First-principles data

spinel Mg₂GeO₄, uniaxially strained by +1.5% along [001]
functional: PET-OMAD-S (machine-learned potential)
frequency of the lowest Γ-point optical mode (negative values denote imaginary frequencies): 183.2 cm⁻¹

scheelite-type BaWO4 (space group I41/a)
functional: revPBE+D3
polycrystalline shear modulus G: 24.7 GPa
polycrystalline Young's modulus E: 64.6 GPa
isotropic Poisson's ratio: 0.309
elastic modulus C11: 89.7 GPa
elastic modulus C12: 48.9 GPa
elastic modulus C13: 38.8 GPa

NiFeO(PO4) (space group Pnma)
functional: r2SCAN+U
E_above_hull: 0.0 meV atom⁻¹
crystallographic density D_x: 4.33 g cm⁻³

Li₂CuAs (space group P6₃/mmc), (101̄1) face, outermost layer Li, subsurface LiCu
functional: DFT (r2SCAN)
mean of the two principal surface stresses (tension positive): -0.1 N/m

defect chalcopyrite ZnGa₂Te₄, Zn_Ga, 2c site (0, 0.5, 0.25), most favorable growth conditions for this defect
functional: r2SCAN+rVV10 with HSE06 band edges
formation energy E_f of the defect with charge 0 for a Fermi level at the top of the valence band: 0.88 eV
formation energy E_f of the defect with charge -1 for a Fermi level at the top of the valence band: 0.92 eV

GaNb₄S₈ (space group F4̄3m)
functional: RPBE
enthalpy of formation: -0.95 eV per atom

Nb₂MoRh₉ (space group P4/mmm)
functional: DFT (r2SCAN)
ratio of absorption cross-section to particle volume for a small sphere suspended in water at wavelengths of 400 to 700 nm: 5.9 μm²/μm³
ratio of absorption cross-section to particle volume for a small sphere suspended in water at wavelengths of 700 to 1350 nm: 2.3 μm²/μm³

La₂MoO₅ (space group P4/m)
functional: r2SCAN+U
highest magnetic moment on any atom: 0.83 μB
saturation magnetisation μ_0M_s: 0.00 T
FM stabilisation energy against the most favourable competing order: -30 meV per magnetic atom

tetragonal double perovskite Sr₂GaSbO₆, hole transport
functional: r2SCAN + SOC
maximum S²σ/τ at 300 K: 30 ×10¹⁰ W/(m K² s)
maximum S²σ/τ at 600 K: 56 ×10¹⁰ W/(m K² s)
maximum S²σ/τ at 900 K: 67 ×10¹⁰ W/(m K² s)

PtPd2Ga (space group Fmmm)
functional: DFT (r2SCAN)
enthalpy of formation: -0.49 eV per atom

ordered Hf₀.₅Zr₀.₅O₂ (space group P2₁/c), (111̄) face, outermost layer O, subsurface HfZrO₂
functional: DFT (r2SCAN)
filled surface-state position with respect to the VB maximum: 0.23 eV
empty surface state depth below E_C: 0.32 eV
mean of the two principal surface stresses (tension positive): 0.9 N/m

Sr₆YAl(BO₃)₆ (space group R3̄), N_O, 18f site, fractional coordinates 0.03, 0.87, 0.15
functional: r2SCAN with HSE06 band edges
(+/0) CTL above the VBM: 0.88 eV
(+/0) CTL below the CBM: 5.94 eV
(0/−) CTL above the VBM: 2.90 eV
(0/−) CTL below the CBM: 3.92 eV